Q: What does r2SCAN+U give for NiMn3Ge4O16 (Immm, #71)?
A: The modulus of rigidity is 132 GPa and the E is 337 GPa.

Task: estimate the r2SCAN result for La4RhGa12 (Im-3m, #229).
Answer: modulus of rigidity 51.5 GPa, E 126 GPa, ν 0.23, crystallographic density Dx 7.10 g/cc, hydrostatic bulk modulus 76.5 GPa and Ranganathan–Ostoja-Starzewski anisotropy index 0.01

Q: What does r2SCAN give for NiSi3P4 (I-42m, #121)?
A: The modulus of rigidity is 70 GPa and the E is 176 GPa.

Task: estimate the r2SCAN result for Ba2Au3Zn4Bi (P-4m2, #115).
Answer: modulus of rigidity 16.1 GPa, E 44.3 GPa, ν 0.38, crystallographic density Dx 9.31 g/cc, hydrostatic bulk modulus 60.9 GPa and Ranganathan–Ostoja-Starzewski anisotropy index 0.46

Q: What does r2SCAN give for Sc4Co3Ni (P4/mmm, #123)?
A: The modulus of rigidity is 65.4 GPa, the E is 162 GPa, the ν is 0.24, the crystallographic density Dx is 5.52 g/cc, the hydrostatic bulk modulus is 102 GPa and the Ranganathan–Ostoja-Starzewski anisotropy index is 0.01.

Q: What does r2SCAN+rVV10 give for InSn2I5 (I4/mcm)?
A: The modulus of rigidity is 10 GPa and the E is 24 GPa.

Q: What does r2SCAN give for Ba5MgAg2 (I4/mcm, #140)?
A: The modulus of rigidity is 6.6 GPa, the E is 17.4 GPa, the ν is 0.32, the crystallographic density Dx is 4.33 g/cc, the hydrostatic bulk modulus is 16.1 GPa and the Ranganathan–Ostoja-Starzewski anisotropy index is 0.56.

Task: estimate the r2SCAN result for Ta2V3Si (P63/mmc, #194).
Answer: modulus of rigidity 76.1 GPa, E 203 GPa, ν 0.34, crystallographic density Dx 10.3 g/cc, hydrostatic bulk modulus 205 GPa and Ranganathan–Ostoja-Starzewski anisotropy index 0.30

Q: What does r2SCAN give for Cu4Zn3Al (I4/mmm)?
A: The modulus of rigidity is 47.4 GPa, the E is 127 GPa, the ν is 0.34, the crystallographic density Dx is 7.90 g/cc, the hydrostatic bulk modulus is 135 GPa and the Ranganathan–Ostoja-Starzewski anisotropy index is 8.1.

Q: What does r2SCAN+rVV10 give for Ag2MnGaSe4 (I-4)?
A: The modulus of rigidity is 9.7 GPa, the E is 27.7 GPa, the ν is 0.42, the crystallographic density Dx is 5.54 g/cc, the hydrostatic bulk modulus is 58.4 GPa and the Ranganathan–Ostoja-Starzewski anisotropy index is 1.3.

Task: estimate the r2SCAN result for Cu(AsF6)F (Imma, #74).
Answer: modulus of rigidity 12.0 GPa, E 29.7 GPa, ν 0.24, crystallographic density Dx 3.58 g/cc, hydrostatic bulk modulus 10.0 GPa and Ranganathan–Ostoja-Starzewski anisotropy index 5.6

Q: What does r2SCAN give for CaLa(O2)2F (Cmcm, #63)?
A: The modulus of rigidity is 44 GPa and the E is 114 GPa.

Q: What does r2SCAN give for Zr3NiPt2Ga2Al (Amm2, #38)?
A: The modulus of rigidity is 78.5 GPa, the E is 203 GPa, the ν is 0.29, the crystallographic density Dx is 9.65 g/cc, the hydrostatic bulk modulus is 163 GPa and the Ranganathan–Ostoja-Starzewski anisotropy index is 0.37.

Q: What does r2SCAN give for ScMg2SnC (P4/mmm, #123)?
A: The modulus of rigidity is 58.0 GPa, the E is 142 GPa, the ν is 0.22, the crystallographic density Dx is 4.19 g/cc, the hydrostatic bulk modulus is 84.6 GPa and the Ranganathan–Ostoja-Starzewski anisotropy index is 0.04.

Q: What does r2SCAN give for Ti4Ga5Sn (P4/m, #83)?
A: The modulus of rigidity is 72.5 GPa, the E is 180 GPa, the ν is 0.24, the crystallographic density Dx is 6.74 g/cc, the hydrostatic bulk modulus is 114 GPa and the Ranganathan–Ostoja-Starzewski anisotropy index is 0.25.

Task: estimate the r2SCAN result for Sm5Ru2 (C2/c, #15).
Answer: modulus of rigidity 22.3 GPa, E 59.3 GPa, ν 0.33, crystallographic density Dx 8.32 g/cc, hydrostatic bulk modulus 57.9 GPa and Ranganathan–Ostoja-Starzewski anisotropy index 0.39